Calculated properties

GGA-PBEsol run on ZnMg3O4 (C2/m) finished: unit cell volume = 151.0 Å³, number of formula units Z = 2
PBE+U run on NiSr2TeO6 (I4/m) finished: conventional cell volume (Z = 2) = 256.6 Å³
r²SCAN+rVV10 run on BeP2O5F2 (C2/c) finished: unit cell volume = 468.0 Å³, number of formula units Z = 4, volume per atom = 11.70 Å³
PET-OMat-S (machine-learned potential) run on In3AgNi2 (Cmmm) finished: unit cell volume (12 atoms) = 232.1 Å³
MACE-MPA-0 (machine-learned potential) run on Bi4Rh3CoP4 (P1) finished: cell volume (12 atoms) = 236.7 Å³
HSE06 run on Zn2AgTi (Fm-3m) finished: volume of the unit cell = 247.3 Å³, number of atoms in the cell = 16, volume per atom = 15.46 Å³
r²SCAN+D3(BJ)-ATM run on PdSiGe2P2 (P1) finished: cell volume V = 215.6 Å³, number of atoms in the cell = 12, volume per atom = 17.96 Å³
r²SCAN run on Mg6AlGe (P4/mmm) finished: volume of the conventional unit cell = 160.6 Å³, number of formula units Z = 1
GGA-PBEsol run on MoGeSi (I4mm) finished: volume of the conventional unit cell (6 atoms) = 84.43 Å³
r²SCAN run on GaScN2 (P3m1) finished: conventional cell volume = 51.96 Å³, number of formula units Z = 1
r²SCAN run on Zr2Sn2O (P4/mmm) finished: unit cell volume (Z = 1) = 99.58 Å³, volume per atom = 19.92 Å³
r²SCAN run on ZnCo2Zr6 (Immm) finished: conventional cell volume (Z = 4) = 701.3 Å³